Simulation summary

We ran PBEsol on Sr2ZnAsBi (Cmc21, orthorhombic) and found that its cell volume (20 atoms) is 600.8 Å³.

When CSi2 (I-4m2) is calculated with GFN1-xTB (tight binding), the unit-cell volume (12 atoms) is 171.5 Å³ and the volume per atom is 14.29 Å³.

We ran r²SCAN on Li2NbS3 (P-1) and found that its cell volume (Z = 2) is 202.3 Å³.

We ran r²SCAN on the zirconium iridium arsenide ZrIrAs (Imm2, orthorhombic) and found that its cell volume V is 208.4 Å³, its number of atoms in the cell is 12 and its volume per atom is 17.37 Å³.

When Sc5ZrIn6 intermetallic (Immm, orthorhombic) is calculated with r²SCAN, the volume of the unit cell (24 atoms) is 533.0 Å³.

We ran AM05 on orthorhombic EuMnO3 and found that its cell volume (Z = 4) is 217.4 Å³.

We ran r²SCAN on Ti2Ni3CuGa2 intermetallic (P3m1, trigonal) and found that its unit cell volume is 105.9 Å³ and its number of formula units Z is 1.

We ran HSE06 on the chromium aluminum indium boride Cr4AlInB4 (C2/m, monoclinic) and found that its volume of the conventional unit cell is 196.3 Å³ and its number of formula units Z is 2.